Simulation summary

Cu₂In₃PdY₃ (space group #189) / LDA (remark: doubtful) / energy relative to the composition-weighted average of YCuIn and YPdIn in their P6̄2m forms 16.32 meV atom⁻¹